First-principles data

When tetragonal Cl2 Cs2 I2 Mg1 (space group I4/mmm, No. 139) is calculated with PBEsol+D3(BJ), the cell volume (Z = 2) is 473.6 Å³ and the volume per atom is 33.83 Å³.

We ran PET-OMAD-S (machine-learned potential) on tetragonal ordered LiBeP0.5Sb0.5 (space group P4mm, No. 99) and found that its cell volume is 90.66 Å³ and its number of atoms in the cell is 6.

We ran r²SCAN on NbWCo3Ni3 (space group Amm2) and found that its cell volume (16 atoms) is 185.2 Å³ and its volume per atom is 11.57 Å³.

We ran GGA-PBEsol on Gd3Pd3AlGa2 (space group Amm2) and found that its cell volume (18 atoms) is 350.2 Å³ and its volume per atom is 19.46 Å³.